Computed values

PBEsol gives YScSe (P4/nmm) (+1.6% biaxial strain in the (001) plane) a mean atomic volume of 21.5 Å³ per atom.
r2SCAN+rVV10 gives In3SbS6 (P2_1/m) a mean atomic volume of 23.0 Å³ per atom.